{"compound": "La2NI2Br", "space_group": "C2/m", "method": "r²SCAN+rVV10", "energy per unit area required to peel a layer from the bulk [meV/Å²]": 17.0, "layer exfoliation energy (ΔE_exf) [meV per atom]": 64, "ionisation energy I of the free-standing layer [eV]": 6.21}
{"compound": "YBiBr6", "space_group": "C2", "method": "r²SCAN+rVV10", "energy per unit area required to peel a layer from the bulk [meV/Å²]": 10.4, "layer exfoliation energy (ΔE_exf) [meV per atom]": 57, "ionisation energy I of the free-standing layer [eV]": 7.51}
{"compound": "PbSnBr4", "space_group": "C2/m", "method": "r²SCAN+rVV10", "energy per unit area required to peel a layer from the bulk [meV/Å²]": 10.9, "layer exfoliation energy (ΔE_exf) [meV per atom]": 60, "exfoliation energy relative to a lower-energy bulk stacking [meV/Å²]": 11.1}
{"compound": "Ca5O4(OH)2", "space_group": "P-3m1", "method": "r²SCAN+rVV10", "energy per unit area required to peel a layer from the bulk [meV/Å²]": 24.9, "layer exfoliation energy (ΔE_exf) [meV per atom]": 19, "exfoliation energy relative to a lower-energy bulk stacking [meV/Å²]": 36.1, "ionisation energy I of the free-standing layer [eV]": 4.31, "electron affinity (EA) of a single layer [eV]": 0.59}
{"compound": "YbHAt", "space_group": "P4/nmm", "method": "r²SCAN+rVV10", "energy per unit area required to peel a layer from the bulk [meV/Å²]": 17.6, "layer exfoliation energy (ΔE_exf) [meV per atom]": 47, "ionisation energy I of the free-standing layer [eV]": 3.40}
{"compound": "GdBiTe3", "space_group": "R-3m", "method": "r²SCAN+rVV10", "energy per unit area required to peel a layer from the bulk [meV/Å²]": 17.0, "exfoliation energy without dispersion correction [meV/Å²]": 3.63}
{"compound": "Li(NH3)At", "space_group": "P21", "method": "r²SCAN+rVV10", "energy per unit area required to peel a layer from the bulk [meV/Å²]": 15.3, "layer exfoliation energy (ΔE_exf) [meV per atom]": 36, "ionisation energy I of the free-standing layer [eV]": 5.22, "electron affinity (EA) of a single layer [eV]": 1.23}
{"compound": "C8H8CuN6O4", "space_group": "P2_1/c", "method": "r²SCAN+rVV10", "energy per unit area required to peel a layer from the bulk [meV/Å²]": 14.2, "layer exfoliation energy (ΔE_exf) [meV per atom]": 12, "ionisation energy I of the free-standing layer [eV]": 3.84, "electron affinity (EA) of a single layer [eV]": 2.81}